Computed values

## tetragonal InSrN [P4/nmm, no. 129]
DFT (PBEsol) results
net spin moment: 0.00 μB/atom